First-principles data

r2SCAN with spin–orbit coupling gives CB electrons in La3PdGa5O14 (lanthanum palladium gallium oxide) (P321, no. 150) (remark: The electrons are so heavy that they may hop rather than move in bands, which the calculation assumes) a thermoelectric power at room temperature and a carrier density of 1e+18 cm⁻³ of -752 uV/K, a thermoelectric power at room temperature and a carrier density of 1e+19 cm⁻³ of -554 uV/K, a thermoelectric power at room temperature and a carrier density of 1e+20 cm⁻³ of -355 uV/K and a thermoelectric power at room temperature and a carrier density of 1e+21 cm⁻³ of -154 uV/K.

r2SCAN+rVV10 with HSE06 band edges predicts that the P-3m1 Ni2In3(0001)/P63/mmc WS2(0001) contact (remark: this method failed a lab check: a barrier's change between two metals on one substrate) has an electron barrier height of 0.43 eV and a hole barrier height of 1.07 eV.

r2SCAN+U predicts that FeAlO3 (C2/m) has a theoretical Eg (direct) of 2.28 eV.

DFT (r2SCAN) gives AgO8S2Sn (R-3, no. 148) a S quadrupolar coupling magnitude of 5.19 MHz and a highest nuclear quadrupole resonance frequency of sulfur of 2.60 MHz.

DFT (r2SCAN) gives intermetallic Zr2TaZn (P4/mmm, no. 123) a worst-axis ρ0λ of 15.9 ×10⁻¹⁶ Ω m².

DFT (r2SCAN) gives intermetallic RhPd6Pt (P4/mmm, no. 123) an unscreened plasma energy of the conduction electrons of 6.06 eV, a lowest bare plasma energy over all polarisations of 5.69 eV, a first (lowest) plasmon energy of 7.85 eV, a −ε′/ε″ (633 nm) of 0.91, a solar absorptance αs (opaque) of 23 % and a visible light transmittance of a 10 nm film of 19 %.

DFT (r2SCAN) predicts that C2NO3Sc6 (C2/m, no. 12) has a heat of formation of -2.37 eV/atom.

DFT (r2SCAN) predicts that TaMo3BeB3 (tantalum molybdenum beryllium boride) (Amm2, no. 38) has a Be quadrupolar coupling magnitude of 0.099 MHz and a highest nuclear quadrupole resonance frequency of beryllium of 0.055 MHz.

DFT (r2SCAN) predicts that a (1 1 0) slab of CsCu2NbO4 (cesium copper niobium oxide) (I4/mcm, no. 140) has a surface energy γ of 0.20 J m-2.

DFT (r2SCAN) gives Ba2MgGa2P4 (barium magnesium gallium phosphide) (C2/m, no. 12) a shortest Ga–P bond length of 2.31 Å, a shortest Mg–P bond length of 2.69 Å and a shortest Ba–P bond length of 3.29 Å.

r2SCAN+rVV10 with the gap of HSE06, with independent particles predicts that Mo2S3Se (P21/m, no. 11) has a highest principal refractive index n_max (λ → ∞) of 3.72 and a Wemple–DiDomenico oscillator energy of 3.8 eV.

r2SCAN+rVV10 gives Cu2Ni3S4 (copper nickel sulfide) (P21/c, no. 14) (spin-paired calculation) a theoretical density of 5.53 g cm⁻³, a cohesive energy of the solid of 4.27 eV/atom and a D(EF) of 0.185 per eV per atom.

DFT (r2SCAN) gives intermetallic NbW5Mo2 (I4/mmm, no. 139) a rigidity modulus of 137 GPa, a Young's modulus of 354 GPa, a negative ratio of transverse to axial strain of 0.30, a theoretical density of 15.6 g cm⁻³, a B of 290 GPa and a universal anisotropic index of 0.13.

hybrid DFT (HSE06) gives the Cl_Se-Re_W complex in 2H-tungsten diselenide a net magnetic moment of the defect with charge +2 of 0 Bohr magnetons, a net magnetic moment of the defect with charge +1 of 1 Bohr magnetons and a net magnetic moment of the defect with charge 0 of 0 Bohr magnetons.

r2SCAN with spin–orbit coupling gives p-type carriers in Li2MgSi (lithium magnesium silicide) (P-43m, no. 215) (remark: The undoped crystal's own electrons and holes change the coefficient by 10 μV/K or more up to 10¹⁹ per cm³ at 600 K and up to 10²⁰ at 900 K, and the second set's often at heavier doping and lower temperature too. Those values hang on the gap, and on giving electrons and holes the same relaxation time. r2SCAN usually makes a gap too narrow. HSE06 gives these bands a gap of 0.49 eV) a thermoelectric power at 900 K and a carrier density of 1e+18 cm⁻³ of 94 uV/K, a thermoelectric power at 900 K and a carrier density of 1e+19 cm⁻³ of 145 uV/K, a thermoelectric power at 900 K and a carrier density of 1e+20 cm⁻³ of 274 uV/K and a thermoelectric power at 900 K and a carrier density of 1e+21 cm⁻³ of 126 uV/K.

DFT (r2SCAN) predicts that strontium metaphosphate (P-1, no. 2) has a main component Vzz of the EFG tensor at Sr of -5.27 ×10²¹ V/m², an EFG asymmetry (Sr) of 0.66, a Sr quadrupolar coupling magnitude of 38.8 MHz and a highest nuclear quadrupole resonance frequency of strontium of 6.24 MHz.